Calculated properties

With HSE06 + SOC, we obtain for BiInS2 (R-3m) an undoped conductivity σ divided by scattering time τ at 300 K of 300 ×10¹⁸ per Ω m s, an undoped conductivity σ divided by scattering time τ at 600 K of 300 ×10¹⁸ per Ω m s and an undoped conductivity σ divided by scattering time τ at 900 K of 300 ×10¹⁸ per Ω m s.
With r²SCAN + SOC, we obtain for rhombohedral Ge3As2Te6 (R-3m) (remark: The undoped crystal's own electrons and holes change the coefficient by 10 μV/K or more up to 10¹⁸ per cm³ at 300 K, up to 10¹⁹ at 600 K and up to 10²⁰ at 900 K, and the second set's often at heavier doping and lower temperature too. Those values hang on the gap, and on giving electrons and holes the same relaxation time. r2SCAN usually makes a gap too narrow) an intrinsic a-axis conductivity per unit relaxation time (σ_a/τ) at T = 300 K of 0.26 ×10¹⁸ per Ω m s, an intrinsic a-axis conductivity per unit relaxation time (σ_a/τ) at T = 600 K of 3.2 ×10¹⁸ per Ω m s and an intrinsic a-axis conductivity per unit relaxation time (σ_a/τ) at T = 900 K of 9.6 ×10¹⁸ per Ω m s.